Crystal; Space group; Method; Remark; Mixing energy relative to Nb3Ir and Nb3Sn in the Pm-3n structure [meV atom⁻¹]
Nb6SnIr; Pm-3, #200; PET-OMAD-S (machine-learned potential); doubtful: the cell and its end members may not have kept one structure; 25.90